First-principles data

AgCdCs2 (R3m, #160)
functional: r2SCAN
magnetic moment: 0.00 μB per atom

Al3MgSr2 (Cm, #8)
functional: r2SCAN
density of states within about 0.4 eV of the Fermi level: 0.425 states/eV per atom
highest zone-centre vibration of the computed cell: 284.4 cm⁻¹

C2/c Y2MoO6(100) on I-4 Cu2ZnSnS4(100)
functional: r2SCAN+rVV10
work of separation: 1.16 J/m²
shortest distance across: 1.93 Å
interface dipole: -0.351 eV

(110) CuMoO4 surface (Cmcm, #63), film thickness 9.6 Å
functional: PET-OMat-S (machine-learned potential)
surface energy: 1.78 J/m²